Simulation summary

Ni2IrGa3 (P-3m1) by DFT (r2SCAN) -> unit cell volume 76.20 Å³, number of atoms in the cell 6
ordered Sb2S1.5Te1.5 (C2/m, No. 12) by DFT (PBE) -> unit cell volume 617.7 Å³, number of atoms in the cell 20
Hf2ZrCN2 (Pm, No. 6) by DFT (PBEsol) -> cell volume (12 atoms) 141.5 Å³
LuTeI (Pmmn, No. 59) by HSE06+D3 -> volume of the conventional unit cell (6 atoms) 206.5 Å³
BC2N (P222_1, No. 17) by DFT (PBEsol) -> volume of the unit cell 46.67 Å³, number of atoms in the cell 8
Co3Pt2Ni3 (R-3m, No. 166) by DFT (r2SCAN) -> volume of the unit cell (hexagonal axes, 24 atoms) 294.9 Å³, volume per atom 12.29 Å³
CaMg7Pd (P312) by DFT (r2SCAN) -> volume of the conventional unit cell (Z = 1) 198.8 Å³
MgTi2Co3 (P4/mmm, No. 123) by rVV10 -> unit-cell volume (Z = 1) 81.33 Å³
MgPbSeTe (R3m, No. 160) by DFT (LDA) -> unit-cell volume (hexagonal axes, Z = 3) 319.7 Å³, volume per atom 26.64 Å³
BaTiP2 (P4/nmm, No. 129) by DFT (PBEsol) -> volume of the unit cell 196.1 Å³, number of atoms in the cell 8, volume per atom 24.51 Å³
B5N2PAs2 (R3m, No. 160) by PET-OMAD-S (machine-learned potential) -> unit cell volume (hexagonal axes, 30 atoms) 300.8 Å³, volume per atom 10.03 Å³
AgCuS2 (P21/c) by PET-OMat-S (machine-learned potential) (remark: doubtful: it relaxed to a cell whose proportions differ from the given one's by over 8%) -> cell volume V 150.1 Å³, number of formula units Z 2
Mg3MnCo2 (Fd-3m) by DFT (r2SCAN) -> cell volume 1529 Å³, number of formula units Z 16, volume per atom 15.93 Å³
ordered TiP0.5Sb0.5 (P6_3/mmc, No. 194) by hybrid DFT (HSE06) -> unit cell volume (8 atoms) 140.9 Å³
BaFCl (P4/nmm, No. 129) by DFT (PBE) -> volume of the unit cell 144.6 Å³, number of atoms in the cell 6
TlCrS2 (R-3m, No. 166) by DFT (r2SCAN) -> unit cell volume (hexagonal axes) 249.1 Å³, number of atoms in the cell 12